{"formula": "ZnGeO3", "sg": "Amm2, #38", "xc": "r²SCAN", "remark": "signs depend on the cell's orientation", "EO coefficient r33 [pm/V]": -1.11, "EO coefficient r42 [pm/V]": -1.08, "EO coefficient r23 [pm/V]": -0.63, "EO coefficient r51 [pm/V]": -0.06, "EO coefficient r13 [pm/V]": 0.04}
{"formula": "Cu3Sn", "sg": "R-3m, #166", "xc": "r²SCAN", "width of the photon-energy range with hyperbolic dispersion [eV]": 0.00, "mean ε2 over 800–2500 nm (interband only, no Drude term)": 64}
{"formula": "CsMoHP2O9", "sg": "P2_1/c, #14", "xc": "r2SCAN shifted to the HSE06 gap", "long-wavelength index of refraction": 1.68, "electronic contribution to the dielectric constant": 2.83, "refractive index at a wavelength of 589 nm": 1.71, "long-wavelength refractive-index anisotropy": 0.103, "Δn at 589 nm": 0.109, "Abbe's number": 36}
{"formula": "InAsSe3", "sg": "Cmc21", "case": "Fe on As's site, in the growth that favours it most", "xc": "r2SCAN+rVV10 with HSE06 band edges", "formation energy at the VBM for charge state +2 [eV]": 0.80, "formation energy at the VBM for charge state +1 [eV]": 0.64, "formation energy at the VBM for charge state 0 [eV]": 0.62, "formation energy at the VBM for charge state -1 [eV]": 1.12, "formation energy at the VBM for charge state -2 [eV]": 2.57}
{"formula": "YCo2Ag", "sg": "P4/mmm, #123", "xc": "r²SCAN", "remark": "doubtful: it relaxed to a cell whose proportions differ from the given one's by over 8%", "DOS near EF (about ±0.2 eV) [states/eV per atom]": 0.683, "mean carrier speed at the Fermi energy [10⁵ m/s]": 3.674, "spin polarisation near the Fermi level [%]": -43.71, "largest local spin magnetic moment μ_spin [Bohr magnetons]": 1.554}
{"formula": "Bi4Si3O12(110) on InGaP2(112) [zincblende (110)]", "xc": "r2SCAN+rVV10", "ideal work of separation (W_sep) [J/m²]": 0.83, "shortest film–substrate distance [Å]": 1.65, "interface dipole potential [eV]": -0.54}
{"formula": "huntite CaMg3(CO3)4", "xc": "r²SCAN", "minimum C–O interatomic distance [Å]": 1.28, "minimum Mg–O interatomic distance [Å]": 2.03, "minimum Ca–O interatomic distance [Å]": 2.40}
{"formula": "Nb3AlC2", "sg": "P63/mmc", "xc": "r²SCAN", "stiffness coefficient c11 [GPa]": 416, "stiffness coefficient c12 [GPa]": 110, "stiffness coefficient c13 [GPa]": 129, "stiffness coefficient c33 [GPa]": 355, "stiffness coefficient c44 [GPa]": 161}
{"formula": "Rb2YGaSi4O12", "sg": "C2/c", "xc": "r²SCAN", "E_hull [meV/atom]": 0.0, "E_coh [eV atom⁻¹]": 6.02, "ρ [g cm⁻³]": 3.46}
{"formula": "CaB2Se6", "sg": "Cmce, #64", "xc": "r2SCAN+rVV10 shifted to the HSE06 gap", "long-wavelength index of refraction": 2.49, "electronic contribution to the dielectric constant": 6.20, "refractive index at a wavelength of 589 nm": 2.69, "long-wavelength refractive-index anisotropy": 0.274, "Δn at 589 nm": 0.345, "photon energy at which the direct absorption coefficient reaches 1 μm⁻¹ [eV]": 2.63}
{"formula": "LiEuSb", "sg": "Pnma, #62", "xc": "r2SCAN+U", "⟨μ_spin(Eu)⟩ including induced moments [Bohr magnetons]": 6.98}
{"formula": "half-Heusler LuNiSb", "case": "electron carriers", "xc": "HSE06 with spin–orbit coupling", "Seebeck coefficient (1e+18 cm⁻³ doping, 300 K) [μV/K]": -566, "Seebeck coefficient (1e+19 cm⁻³ doping, 300 K) [μV/K]": -379, "Seebeck coefficient (1e+20 cm⁻³ doping, 300 K) [μV/K]": -186, "Seebeck coefficient (1e+21 cm⁻³ doping, 300 K) [μV/K]": -47}
{"formula": "LiAg2VS4", "sg": "I-42m", "xc": "r2SCAN shifted to the HSE06 gap", "computed excess of the optical onset over the energy gap [eV]": 0.44, "photon energy at which the direct absorption coefficient reaches 10 μm⁻¹ [eV]": 2.00, "absorption coefficient at 589 nm from direct transitions [per μm]": 14, "limiting efficiency of a 0.5-micrometre-thick solar cell based on the direct absorption spectrum [%]": 20.1}
{"formula": "TlCr3O8", "sg": "C2/m, #12", "xc": "r2SCAN+U", "effective mass of holes at 4° to the c-axis [m₀]": 3.2, "b-axis hole mass mh,b [m₀]": 11, "valence-band hole effective mass at an angle of 4° to the reciprocal axis a* [m₀]": 38}
{"formula": "C40 VSi2", "xc": "r²SCAN", "Si–Si nearest-neighbor distance [Å]": 2.46, "minimum V–Si interatomic distance [Å]": 2.49}
{"formula": "CaPdAl2", "sg": "Cmcm, #63", "xc": "r²SCAN", "mean atomic volume [Å3/atom]": 20}
{"formula": "BaHf(PO4)2", "sg": "C2/m, #12", "case": "aluminum substituting for hafnium", "xc": "r2SCAN with HSE06 band edges", "remark": "further charges may be stable", "E_ZPL (electron capture, initial charge 0) [eV]": 4.97, "lattice relaxation energy for electron capture by the 0 charge state [eV]": 1.57, "mean energy of the phonons coupled to electron capture by a center of charge 0 [meV]": 71, "classical activation energy for non-radiative electron capture by a centre of charge 0 [eV]": 1.85, "emission peak energy for radiative electron capture in charge state 0 [eV]": 3.40, "300 K emission peak width (FWHM) for capture of a CBM electron by the 0 charge state [eV]": 0.84}
{"formula": "Cu2MgSiTe3S", "sg": "Cm", "case": "(11-1) surface, ending in Cu over Te, from the bulk band edges", "xc": "r2SCAN+rVV10", "E_vac − E_VBM [eV]": 5.5}
{"formula": "Sc6Te2Se", "sg": "C2/m, #12", "xc": "r²SCAN", "stiffness coefficient c46 [GPa]": -7.7}
{"formula": "Ba3NbSn2O9", "sg": "P-3m1, #164", "xc": "r2SCAN-L", "computed band gap Eg [eV]": 0.0}
{"formula": "Tl2SrSnTe4", "sg": "I-42m, #121", "xc": "PET-MAD-S 1.6 (machine-learned potential)", "mean atomic volume [Å3/atom]": 36}
{"formula": "LiIn4Cl5", "sg": "I4/m", "xc": "r2SCAN+rVV10", "VB1–VB2 splitting [eV]": 0.00}
{"formula": "RbAg2F3", "sg": "Pmmn", "xc": "r2SCAN shifted to the HSE06 gap", "computed excess of the optical onset over the energy gap [eV]": 1.38, "photon energy at which the direct absorption coefficient reaches 10 μm⁻¹ [eV]": 4.25, "absorption coefficient at 589 nm from direct transitions [per μm]": 0.00, "limiting efficiency of a 0.5-micrometre-thick solar cell based on the direct absorption spectrum [%]": 0.9}
{"formula": "RhAu7", "sg": "Fm-3m, #225", "case": "silver substituting for gold (next to 12 Au), sublattice concentration 1/28", "xc": "r²SCAN", "DOS near EF (about ±0.4 eV) [states/eV per atom]": 0.562}
{"formula": "CuBC4N4(110) surface", "sg": "P-43m, #215", "case": "top layer N, then C, from the bulk band edges", "xc": "r²SCAN", "E_vac − E_CBM [eV]": 3.9}
{"formula": "Gd3Ni5Al19", "sg": "Cmcm, #63", "xc": "r²SCAN", "worst-axis ρ0λ [×10⁻¹⁶ Ω m²]": 71.1}
{"formula": "BaCdAsF", "sg": "P4/nmm", "xc": "r²SCAN", "E_hull [meV/atom]": 0.0, "E_coh [eV atom⁻¹]": 3.81, "ρ [g cm⁻³]": 6.08}
{"formula": "KW2O5(AsO4)", "sg": "P2_12_12_1, #19", "xc": "r²SCAN", "formation energy from the elements [eV atom⁻¹]": -2.1}
{"formula": "Ni3PdAl4", "sg": "P4/mmm, #123", "xc": "r²SCAN", "density of states at the Fermi energy [per eV per atom]": 0.37}
{"formula": "Cs3Tb3NpS8", "sg": "R-3m, #166", "xc": "r2SCAN+rVV10", "remark": "4f levels left out", "computed band gap Eg [eV]": 1.1}
{"formula": "AcFe2Ge2", "sg": "C2/m, #12", "xc": "r2SCAN+DMFT at 600 K with a fixed double counting, paramagnetic", "gap in the paramagnetic DMFT spectral function [eV]": 0.0, "highest DMFT-calculated instantaneous local moment along the quantization axis [Bohr magnetons]": 2.10, "maximum single-axis long-lived local moment of the paramagnetic phase from DMFT [Bohr magnetons]": 1.12}
{"formula": "Cd3Se2S", "sg": "Cc, #9", "xc": "strained cells' levels (r2SCAN, without spin-orbit coupling)", "valence-band deformation potential [eV]": 1.7}